Within DFT-r2SCAN, fcc H₂Nb is found to have a niobium phonon band centre of 165 cm^-1 and a hydrogen phonon band centre of 1232 cm^-1.

Within DFT-HSE06, Cl₈Mn₃Na₂ (space group R-3m, rhombohedral) (all spins aligned parallel) is found to have a calculated electronic band gap of 4.75 eV.

A neutral K vacancy in KLi6TaO6 (space group R-3m) (56-atom cell) was studied in DFT-PBEsol, where its calculated maximum gap around the Fermi energy equals 4.619 eV and its calculated E_gap (HOMO-LUMO) equals 0.000 eV.

hcp Ru (space group P6₃/mmc, hexagonal) (-1.5% axial strain in the [11-20] direction) was studied in DFT-PBEsol, where its softest optical mode frequency at q = 0 (negative if unstable) equals 197.7 cm^-1.

Within DFT-r2SCAN, YNb2Ni9 (space group R-3m) is found to have an average partial charge on yttrium by Bader partitioning of 1.68 e, an average partial charge on niobium by Bader partitioning of 1.07 e and an average partial charge on nickel by Bader partitioning of -0.42 e.

Al₂Ga₄Zn₅ (space group C2/m, monoclinic) was studied in DFT-r2SCAN, where its lightness (L*) equals 93, its CIE 1976 a* coordinate equals 0.00, its b* equals -1 and its C*ab equals 1.

Within DFT-r2SCAN, NiRuTa₂ (space group I4/mmm, tetragonal) is found to have a tantalum electric field gradient (Vzz) of 1.94 ×10²¹ V/m², a Ta quadrupolar asymmetry parameter ηQ of 0.00, a modulus of the tantalum nuclear quadrupole coupling e²Qq/h of 149 MHz, a highest pure quadrupole resonance frequency of tantalum of 31.9 MHz, a nickel electric field gradient (Vzz) of -0.71 ×10²¹ V/m² and a Ni quadrupolar asymmetry parameter ηQ of 0.00.

The Ge_Ru + Ru_Ge antisite pair in Ge₂LaRu₂ (space group I4/mmm, tetragonal) (charge: 0) was studied in DFT-r2SCAN, where its formation energy of a close antisite pair equals 3.48 eV.

Within r2SCAN+rVV10, AuRhTe4 (space group C2/m) is found to have an average QTAIM atomic volume of Au of 23.2 Å3, an average QTAIM atomic volume of Rh of 18.0 Å3 and an average QTAIM atomic volume of Te of 27.8 Å3.

Within r2SCAN+rVV10, PdSr₃ (space group Cmcm, orthorhombic) is found to have a hyperbolic bandwidth of 0.00 eV and a mean interband ε″ (800–2500 nm) of 33.

Al₃N₄Sc (space group Amm2, orthorhombic) was studied in DFT-HSE06, where its calculated electronic band gap equals 4.36 eV.

Within DFT-r2SCAN, SeTeZn₂ (space group Pmmn, orthorhombic) is found to have a theoretical density of 6.604 g/cm³, an average nearest-neighbour interatomic distance of 2.670 Å, a lattice parameter along the a axis of 3.854 Å, a b-axis length of 5.563 Å, a lattice parameter c of 7.912 Å and an avg. NN distance at the Zn site (6 neighbors) of 2.771 Å.

sulfospurrite (Ca₅O₁₂SSi₂) (temp. 300 K) was studied in DFT-r2SCAN, where its κL equals 1.2 W/(m·K), its phonon thermal conductivity of the isotopically pure crystal equals 1.2 W/(m·K), its κL at 100 nm grain size equals 1.2 W/(m·K), its thermal diffusivity α (lattice only) equals 0.56 mm²/s and its heat capacity at constant volume (Cv) equals 2.18 MJ/(m³ K).

CdF₆SnV (space group P-31c, trigonal) was studied in r2SCAN+U, where its shortest V–F distance equals 2.09 Å, its shortest Cd–F distance equals 2.24 Å and its shortest Sn–F distance equals 2.41 Å.

Within DFT-r2SCAN, the (31-1) facet of CTiZr (space group C2/m, monoclinic) is found to have a surface energy γ of 1.88 J m⁻².

Within r2SCAN+U, BaMnO₉Si₃ (space group P-6c2, hexagonal) is found to have a K0 of 130 GPa.

Within r2SCAN+rVV10, Ni₃P₅W (space group Pm, monoclinic) is found to have a calculated electronic band gap of 0.00 eV.

CaSn (space group Cmcm, orthorhombic) was studied in DFT-r2SCAN, where its DOS at the Fermi level equals 0.39 per eV per atom.

Within MACE-MPA-0 (machine-learned potential), AgYSSe (space group R3m) (on the lattice of NaYSSe) (remark: without LO-TO splitting) is found to have an ω_max(Γ) of 218 cm^-1.

Within DFT-HSE06, CdN₂Si (space group I-42d, tetragonal) is found to have a high-frequency dielectric constant ε∞ of 5.11, a n of 2.26, a Δn of 0.057, a reflectivity below the band gap of 0.149 and an electronic polarizability αe of 6.49 Å³ per formula unit.

B2 AlIr (+1% axial strain in the [110] direction) was studied in DFT-HSE06 (remark: doubtful), where its electronic density of states near the Fermi level (within about 0.2 eV) equals 0.156 states/eV per atom and its mean Fermi velocity ⟨vF⟩ equals 6.363 10⁵ m/s.

Within DFT-r2SCAN, Au5In3 (space group Cmmm) is found to have an interband part of Im ε(ω) at a photon energy of 3 eV of 6.2 and an interband part of Im ε(ω) at a photon energy of 5 eV of 4.1.

Co₂Ir₃Zn₃ (space group Pmmn, orthorhombic) (superlattice period 2 + 2) was studied in MACE-MPA-0 (machine-learned potential), where its K0 equals 185 GPa.

Am₃BiO₃ (space group C2/m, monoclinic) was studied in DFT-r2SCAN, where its K0 equals 80 GPa.